Calculated properties

r2SCAN gives La2Y2Ge2O in I4/mmm a volume of the unit cell (Z = 2) of 341.9 Å³ and a volume per atom of 24.43 Å³. r2SCAN gives MgTi2Se3 in P63/mmc a unit cell volume of 234.1 Å³, a number of atoms in the cell of 12 and a volume per atom of 19.51 Å³. r2SCAN+D3(BJ) predicts that the tantalum tungsten sulfide TaWS4 in P-6m2 has a conventional cell volume of 112.1 Å³, a number of formula units Z of 1 and a volume per atom of 18.68 Å³. HSE06 predicts that CaCu2SiTe4 in I-42m has a conventional cell volume (Z = 2) of 477.3 Å³. PBE gives the silver gallium tin oxide AgGaSn2O6 in R3 a conventional cell volume (hexagonal axes, 30 atoms) of 370.9 Å³ and a volume per atom of 12.36 Å³. r2SCAN gives β-RuP4 a unit cell volume (Z = 3) of 234.1 Å³ and a volume per atom of 15.61 Å³. r2SCAN+rVV10 predicts that the lithium lead protactinium selenide Li3Pb2PaSe6 in C2/m has a unit cell volume of 590.2 Å³, a number of atoms in the cell of 24 and a volume per atom of 24.59 Å³. PET-MAD-S 1.6 (machine-learned potential) predicts that the indium aluminum antimonide In4Al3Sb7 in R3m has a cell volume (hexagonal axes, 42 atoms) of 1366 Å³.